Computed values

When tetragonal V2MoCu [P4/nmm, #129] is calculated with MACE-MPA-0 (machine-learned potential), the unit cell volume is 110.7 Å³ and the number of atoms in the cell is 8.